VCoB [Cmcm] was studied in r2SCAN, where its energy above hull (E_hull) equals 75 meV per atom, its cohesive energy per atom equals 5.73 eV per atom, its total density of states (TDOS) at EF equals 0.62 per eV per atom, its γ_band equals 4.41 mJ/(mol K²) and its crystal density equals 6.91 g cm⁻³.

Within r2SCAN, Sc5Ni4Pt [P4/mmm] is found to have an energy above hull (E_hull) of 15 meV per atom, a cohesive energy per atom of 5.08 eV per atom, a total density of states (TDOS) at EF of 0.63 per eV per atom, a γ_band of 14.9 mJ/(mol K²), a crystal density of 6.78 g cm⁻³ and a spin-orbit-corrected formation energy per atom of -0.627 eV per atom.

Within a learned potential, harmonic, on a structure that the potential relaxed and DFT didn't, Li2CaSn2Te4 [R-3m] (element: Sn) is found to have a MLIP ratio of the top to the bottom of the first phonon gap (1 if gapless) of 1.09, an EZP (ML potential) of 25.1 meV per atom, a MLIP vibrational entropy S_vib at 298 K of 375.3 J/(mol K), a Sn phonon band center (MLIP) of 72 cm^-1 and a one-dimensional root-mean-square displacement of tin at 298 K (MLIP) of 0.134 angstrom.

Within r2SCAN, ordered ScHf0.75Ti0.25N2 [R-3m] is found to have an energy above hull (E_hull) of 16 meV per atom, a cohesive energy per atom of 6.98 eV per atom, a total density of states (TDOS) at EF of 0.26 per eV per atom, a γ_band of 2.44 mJ/(mol K²), a crystal density of 8.11 g cm⁻³ and a spin-orbit-corrected formation energy per atom of -2.093 eV per atom.

Within PBEsol+DMFT, MoInO4 [C2/c] is found to have an electronic heat capacity coefficient of 18.906 mJ/(mol K²).

Within r2SCAN, CuSbSe [P2_13] is found to have an energy above hull (E_hull) of 85 meV per atom, a cohesive energy per atom of 3.07 eV per atom, a total density of states (TDOS) at EF of 0.53 per eV per atom, a γ_band of 3.72 mJ/(mol K²), a crystal density of 7.01 g cm⁻³ and a spin-orbit-corrected formation energy per atom of -0.082 eV per atom.

Ti2CoPd [P4/mmm] was studied in PBEsol+DMFT, where its electronic heat capacity coefficient equals 15.996 mJ/(mol K²).

YCo2As2 [P4/nmm] was studied in r2SCAN, where its energy above hull (E_hull) equals 116 meV per atom, its cohesive energy per atom equals 4.56 eV per atom, its total density of states (TDOS) at EF equals 0.46 per eV per atom, its γ_band equals 5.45 mJ/(mol K²) and its crystal density equals 7.65 g cm⁻³.

Y2Pt3PdAl2 [P3m1] was studied in PBEsol+DMFT, where its electronic heat capacity coefficient equals 10.104 mJ/(mol K²).

CaScTaIr2 [I-4m2] was studied in r2SCAN, where its energy above hull (E_hull) equals 67 meV per atom, its cohesive energy per atom equals 6.35 eV per atom, its total density of states (TDOS) at EF equals 0.69 per eV per atom, its γ_band equals 8.20 mJ/(mol K²), its crystal density equals 10.33 g cm⁻³ and its spin-orbit-corrected formation energy per atom equals -0.689 eV per atom.

Within PBEsol+DMFT, ZrTaNi2Si4 [P4mm] is found to have an electronic heat capacity coefficient of 17.968 mJ/(mol K²).

SrMgBiF [P4/nmm] was studied in r²SCAN+rVV10, where its constant-volume heat capacity at 50 K equals 34.4 J/(mol K), its constant-volume heat capacity at 100 K equals 65.6 J/(mol K), its constant-volume heat capacity at 200 K equals 88.0 J/(mol K), its constant-volume heat capacity at 298 K equals 94.0 J/(mol K), its constant-volume heat capacity at 600 K equals 98.4 J/(mol K) and its constant-volume heat capacity at 1000 K equals 99.2 J/(mol K).

CaPt3Al2 [P6/mmm] was studied in r2SCAN, where its energy above hull (E_hull) equals 9 meV per atom, its cohesive energy per atom equals 5.50 eV per atom, its total density of states (TDOS) at EF equals 0.21 per eV per atom, its γ_band equals 2.94 mJ/(mol K²), its crystal density equals 10.67 g cm⁻³ and its spin-orbit-corrected formation energy per atom equals -1.091 eV per atom.

Sr4SnSe5 [I4] was studied in r²SCAN+rVV10, where its vib. entropy (50 K) equals 61 J/(mol K), its vib. entropy (100 K) equals 172 J/(mol K), its vib. entropy (200 K) equals 324 J/(mol K), its vib. entropy (298 K) equals 419 J/(mol K), its vib. entropy (600 K) equals 591 J/(mol K) and its vib. entropy (1000 K) equals 718 J/(mol K).

VMnFe2 [F-43m] was studied in r2SCAN, where its energy above hull (E_hull) equals 63 meV per atom, its cohesive energy per atom equals 4.37 eV per atom, its total density of states (TDOS) at EF equals 0.64 per eV per atom, its γ_band equals 6.04 mJ/(mol K²) and its crystal density equals 7.34 g cm⁻³.

Within r2SCAN, Ca2MgRh2Sn3 [Cm] is found to have an energy above hull (E_hull) of 38 meV per atom, a cohesive energy per atom of 3.99 eV per atom, a total density of states (TDOS) at EF of 0.42 per eV per atom, a γ_band of 7.92 mJ/(mol K²), a crystal density of 6.25 g cm⁻³ and a spin-orbit-corrected formation energy per atom of -0.669 eV per atom.